Calculated properties

Q: What does HSE give for Nb$_3$Sb$_2$Te$_5$ in I$\bar{4}$3m, cubic (temperature: 300)?
A: The lattice contribution to the thermal conductivity at 300 K, maximum over all directions (Boltzmann transport, HSE06) is 11.71 W/m·K, the mean phonon thermal conductivity κ$_{ph}$ at 300 K for isotopically pure material (Boltzmann transport, HSE06) is 12.85 W/m·K, the τ$_{4ph}$⁻¹/τ$_{tot}$⁻¹ for heat-carrying phonons at T = 300 K (HSE06, Boltzmann equation) is 1.0 %, the phonon mean free path at which the normalized cumulative κ$_L$ reaches 0.5 (BTE with HSE06, T = 300 K) is 141.5 nm, the aa component of the lattice thermal conductivity tensor at 300 K (phonon Boltzmann equation, DFT-HSE06) is 11.71 W/m·K and the b-axis lattice thermal conductivity at 300 K (HSE06, phonon BTE) is 11.71 W/m·K.